AgBiS2 in R-3m by HSE06 with spin–orbit coupling -> thermoelectric power of the undoped crystal at 600 K with density-of-states scattering -362 μV K⁻¹, thermoelectric power of the undoped crystal at 900 K with density-of-states scattering -242 μV K⁻¹
PdRu2Sc3 in #123 by DFT (r2SCAN) -> electric field gradient Vzz at Ru 2.27 ×10²¹ V/m², asymmetry parameter η of the Ru EFG tensor 0.00, magnitude of e²qQ/h at the Ru site 25.2 MHz, highest NQR transition frequency for Ru 7.56 MHz, electric field gradient Vzz at Pd -6.04 ×10²¹ V/m², asymmetry parameter η of the Pd EFG tensor 0.00
PbPr2Se4 in #122 by r2SCAN+rVV10 -> formation energy per atom -1.8 eV atom⁻¹
MgCd2Se2Te in Imm2 by DFT-PBEsol -> average volume per atom 30 Å³ per atom
Cd0.0625Mg0.9375Te/Cd0.5625Mg0.4375Te on CdTe(001) by HSE06 with spin–orbit coupling -> band offset CBM(Cd0.5625Mg0.4375Te) − CBM(Cd0.0625Mg0.9375Te) -0.494 eV, band offset VBM(Cd0.0625Mg0.9375Te) − VBM(Cd0.5625Mg0.4375Te) -0.333 eV, calculated band gap of Cd0.0625Mg0.9375Te 2.767 eV, calculated band gap of Cd0.5625Mg0.4375Te 1.941 eV
Al3Pd2PtZr3 in #189 by DFT (r2SCAN) -> average interband ε₂ between 800 and 2500 nm 29
KAgZnCl4 in P21/m by r2SCAN+rVV10 -> energy above the convex hull 21 meV atom⁻¹, E_coh 3.03 eV atom⁻¹, D_calc 3.39 g/cm³
Cd4PbTe5 in #166 by DFT-PBEsol -> average volume per atom 28 Å³ per atom
BaK4O9Si3 in #40 by DFT (r2SCAN) -> frequency of the highest polar LO mode 1082 cm⁻¹
Ca4Nb2O9 in #14, Cl_O center, site multiplicity 4, Wyckoff letter e, coordinates 0.17 0.17 0.55 by r2SCAN with HSE06 band edges (remark: further charges may be stable) -> (+1/0) charge transition level above the VBM 4.29 eV
AlCaLaRh2 in #44 by DFT (r2SCAN) -> electric field gradient Vzz at Ca -2.67 ×10²¹ V/m², asymmetry parameter η of the Ca EFG tensor 0.39, magnitude of e²qQ/h at the Ca site 2.63 MHz, highest NQR transition frequency for Ca 0.555 MHz, electric field gradient Vzz at La -8.74 ×10²¹ V/m², asymmetry parameter η of the La EFG tensor 0.09
Al2Ni3PdZr2 in #156, Ga_Al center (next to 3 Ni and 3 Pd), 1 of 8 replaced by r2SCAN+SOC (remark: doubtful: it includes the strain energy of another functional's geometry) -> substitutional energy 0.2 eV
Ge2I2ORb4S7Sb2 in #1 by hybrid DFT (HSE06) -> calculated minimum direct band gap 2.96 eV
Ga2Se2Te in #166, under biaxial strain of +1% in the (0001) plane, other dimensions fixed by rVV10 -> frequency of the lowest Γ-point optical mode (negative values denote imaginary frequencies) -53.25 cm⁻¹
Mn0.25Ti0.75B in Pnma, random alloy by DFT (r2SCAN) -> mean magnitude of ms(Ti) inside atomic spheres 0.16 μB, mean magnitude of ms(Mn) inside atomic spheres 2.41 μB
C10H8Cl2F2N2Pt in #2, under an applied pressure of 1.5 GPa by HSE06+D3(BJ) -> calculated minimum direct band gap 3.704 eV
TlZnAsO4 in P21 by DFT (r2SCAN) -> calculated minimum direct band gap 3.91 eV, calculated band-gap energy (incl. SOC) 3.64 eV
BaIrK2O5 in #71 by DFT (r2SCAN) -> b-axis hole effective mass 2.4 m_e, hole effective mass along the a axis 5.0 m_e, effective hole mass along the crystallographic c axis 47 m_e
LiFe(SeO3)2 in I-42d by hybrid DFT (HSE06) -> calculated minimum direct band gap 3.90 eV
BrFeO3Sr2 in #129, evaluated at temperature T = 300 K by r2SCAN+U+rVV10 -> force from third-order IFCs as % of that from second-order IFCs at classical thermal displacements 16, percentage contribution of four-phonon processes to the scattering of heat-carrying phonons 9, Wigner coherence term as a percentage of total κL 7
Ag2HfO6W in #148 by DFT (r2SCAN) -> mean clamped-ion dielectric constant 6.170, n∞ (orientational average) 2.484, double refraction (ne − no) -0.009
NiPuRbS3 in #63 by DFT (r2SCAN) -> magnitude of e²qQ/h at the Ni site 43.2 MHz, highest NQR transition frequency for Ni 22.1 MHz
Cl2Cs2F4Tc in #12 by r2SCAN+rVV10 shifted to the HSE06 gap -> n(0) 1.68, optical permittivity ε_opt 2.82, real refractive index (589 nm) 1.70, optical anisotropy Δn in the long-wavelength limit 0.169, birefringence at a wavelength of 589 nm 0.189, reciprocal dispersive power 39
C3Cr2Nb4P3 in #15 by DFT (r2SCAN) -> saturation magnetization 0.33 T, spin polarization at EF 33 %
Cu3Fe6Ni2Pd in #123 by DFT-PBEsol -> density of states within about 0.4 eV of the Fermi energy 0.816 states/eV per atom, spin polarisation of the electronic states near the Fermi level -48.59 %, largest local spin magnetic moment μ_spin 2.713 μB
CoPt3 in #187 by DFT (r2SCAN) -> ε2^inter(0.5 eV) 80, ε2^inter(0.75 eV) 64, ε2^inter(1 eV) 43, ε2^inter(1.25 eV) 37, ε2^inter(1.5 eV) 34, ε2^inter(2 eV) 21
BaS3Zr in #194 by r2SCAN+rVV10 -> energy above the convex hull 81 meV atom⁻¹, E_coh 5.57 eV atom⁻¹, D_calc 4.26 g/cm³
S3Sb2 in #12 by r2SCAN with spin–orbit coupling (remark: The undoped crystal's own electrons and holes change the coefficient by 10 μV/K or more up to 10¹⁸ per cm³ at 900 K, and the second set's often at heavier doping and lower temperature too. Those values hang on the gap, and on giving electrons and holes the same relaxation time. r2SCAN usually makes a gap too narrow. HSE06 gives these bands a gap of 1.55 eV) -> intrinsic Seebeck coefficient along the direction of highest electrical conductivity at 600 K -638 μV K⁻¹, intrinsic Seebeck coefficient along the direction of highest electrical conductivity at 900 K -454 μV K⁻¹
DyPt2Si in #62 by DFT (r2SCAN) -> ε2^inter(0.5 eV) 39, ε2^inter(0.75 eV) 28, ε2^inter(1 eV) 21, ε2^inter(1.25 eV) 22, ε2^inter(1.5 eV) 21, ε2^inter(2 eV) 21
Be4Ge3Hf3LuSi in #187 by DFT (r2SCAN) -> D_calc 9.19 g/cm³, energy relative to competing phases 6 meV atom⁻¹, E_coh 5.20 eV atom⁻¹, total DOS at the Fermi energy 0.22 per eV per atom
Sc2Se3 in Fddd, Dy on Sc's site, site 16g at 0.12 0.12 0.38, in the growth that favours it most by r2SCAN with HSE06 band edges -> formation energy with the Fermi level at midgap 0.16 eV
monoclinic HfSe3(001) on top of pyrochlore Ca2Ta2O7(110) by r2SCAN+rVV10 with HSE06 band edges -> band offset VBM(HfSe3) − VBM(Ca2Ta2O7) 0.178 eV, band offset CBM(HfSe3) − CBM(Ca2Ta2O7) -2.71 eV